Ta4CoSi (space group I422), +1.6% uniaxial strain along [110] | HSE | density of states within about 0.2 eV of the Fermi level 0.727 states/eV per atom | energy relative to the unstrained cell 4.055 meV/atom | uniaxial stress, positive in tension 5.016 GPa
orthorhombic Ir5Ru (space group #65), (100) slab, 3.8 Å film | rMS-RPBEl | density of states within about 0.2 eV of the Fermi level 1.858 states/eV per atom
tetragonal AlInVZr (space group #99) | HSE | density of states within about 0.2 eV of the Fermi level 0.434 states/eV per atom
CaAuInGa (space group C2/m), (100) surface, 10.4 Å film | HSE (remark: doubtful) | density of states within about 0.2 eV of the Fermi level 0.324 states/eV per atom
CsCl-type CoSi, +0.5% uniaxial strain along [001] | MS0 | density of states within about 0.2 eV of the Fermi level 0.126 states/eV per atom | spin polarisation near the Fermi level 42.38 % | largest spin moment on one atom 0.964 μB | energy relative to the unstrained cell 0.212 meV/atom | uniaxial stress, positive in tension 1.209 GPa
trigonal Ga2ScYZn2 (space group #164) | HSE | density of states within about 0.2 eV of the Fermi level 0.347 states/eV per atom
SrRhGe3 (space group I4mm), at 7.5 GPa | GGA-PBEsol | density of states within about 0.2 eV of the Fermi level 0.324 states/eV per atom
tetragonal F4Nb (space group #139), +2% uniaxial strain along [100] | vdW-DF-cx | density of states within about 0.2 eV of the Fermi level 0.661 states/eV per atom | energy relative to the unstrained cell 4.411 meV/atom | uniaxial stress, positive in tension 5.053 GPa
hexagonal MoSe4Ta (space group #187) | SCAN | density of states within about 0.2 eV of the Fermi level 0.414 states/eV per atom
orthorhombic CdGaRu (space group #63), on the lattice of MgRuGa | r²SCAN | density of states within about 0.2 eV of the Fermi level 0.356 states/eV per atom
orthorhombic PRhTa (space group #62), (001) slab, 10.7 Å film | r²SCAN | density of states within about 0.2 eV of the Fermi level 0.750 states/eV per atom
tetragonal Al4Ir3Pt (space group #123) | HSE | density of states within about 0.2 eV of the Fermi level 0.134 states/eV per atom
orthorhombic Co3Fe3Ni2 (space group #69) | r²SCAN (remark: doubtful: it relaxed to a cell whose proportions differ from the given one's by over 8%) | density of states within about 0.2 eV of the Fermi level 0.673 states/eV per atom | spin polarisation near the Fermi level -63.24 % | largest spin moment on one atom 3.100 μB
Pb2GeSn (space group P3m1), -2.4% biaxial strain in the (0001) plane | HSE | density of states within about 0.2 eV of the Fermi level 0.114 states/eV per atom | energy relative to the unstrained cell 11.37 meV/atom | mean in-plane stress, positive in tension -2.254 GPa
cubic AlCaNi4 (space group #216) | r²SCAN | density of states within about 0.2 eV of the Fermi level 0.685 states/eV per atom
rhombohedral Sb2Sc3 (space group #166) | HISS | density of states within about 0.2 eV of the Fermi level 0.724 states/eV per atom
FeScSi, (100) thin film, about 10 Å thick (on the ordered crystal's own axes), with Ni for the outermost Fe | r²SCAN | density of states within about 0.2 eV of the Fermi level 0.340 states/eV per atom | spin polarisation near the Fermi level -25.05 % | largest spin moment on one atom 1.229 μB
hexagonal CuP2Zr6 (space group #189) | r²SCAN | density of states within about 0.2 eV of the Fermi level 0.871 states/eV per atom
tetragonal AlHf2Zr (space group #123) | SCAN+rVV10 | density of states within about 0.2 eV of the Fermi level 0.701 states/eV per atom | mean Fermi velocity 3.098 10⁵ m/s
orthorhombic GePt6Si2 (space group #69), +1.6% biaxial strain in the (001) plane, other dimensions held | r²SCAN | density of states within about 0.2 eV of the Fermi level 0.253 states/eV per atom | energy relative to the unstrained cell 12.16 meV/atom | mean in-plane stress, positive in tension 7.497 GPa
monoclinic AgPd2Sr2 (space group #15) | HSE | density of states within about 0.2 eV of the Fermi level 0.273 states/eV per atom
WCo2Ni (space group P4/mmm) | r²SCAN+rVV10 (remark: doubtful: the average over energy may be far from the value at the Fermi level itself, and can even change the other way) | density of states within about 0.2 eV of the Fermi level 0.485 states/eV per atom
tetragonal NSc2TiZn (space group #123), -3% uniaxial strain along [001] | GGA-PBEsol | density of states within about 0.2 eV of the Fermi level 0.590 states/eV per atom | energy relative to the unstrained cell 13.15 meV/atom | uniaxial stress, positive in tension -8.975 GPa
tetragonal FeNi4Zn3 (space group #123), +2% biaxial strain in the (001) plane | GGA-PBEsol | density of states within about 0.2 eV of the Fermi level 0.537 states/eV per atom | spin polarisation near the Fermi level -37.31 % | largest spin moment on one atom 2.654 μB | magnetocrystalline anisotropy (positive for an easy axis) 0.002 meV/atom | magnetocrystalline anisotropy per volume (positive for an easy axis) 0.025 MJ/m³ | orbital moment of the most magnetic element 0.063 μB